Calculated properties

| Crystal | Symmetry | Case | experiment | Functional | Result |
|---|---|---|---|---|---|
| tetragonal ZnNaSb | P4/nmm | - | - | PBE+SOC | density of states within about 0.2 eV of the Fermi level 0.097 states/eV per atom |
| CaC2-type LaC<sub>2</sub> | - | +2% biaxial strain in (001), no Poisson relaxation | - | rev-vdW-DF2 | density of states within about 0.2 eV of the Fermi level 0.351 states/eV per atom; mean Fermi velocity 7.086 10⁵ m/s |
| tetragonal Ni<sub>2</sub>CaSi<sub>2</sub> | I4/mmm | in the unit cell of LaNi<sub>2</sub>Si<sub>2</sub> | - | PBE+SOC | density of states within about 0.2 eV of the Fermi level 0.594 states/eV per atom |
| TiNi2Al | Fm-3m | - | TiNi2Al (phase not stated): Young's modulus 262.3 GPa (reaction phase in brazed joint, nanoindentation) | DFT (LDA) | density of states within about 0.2 eV of the Fermi level 0.837 states/eV per atom; mean Fermi velocity 2.926 10⁵ m/s; shear modulus (Hill average) 73.71 GPa; Young's modulus (Hill average) 196.5 GPa; elastic constant C11 251.7 GPa; elastic constant C12 168.8 GPa |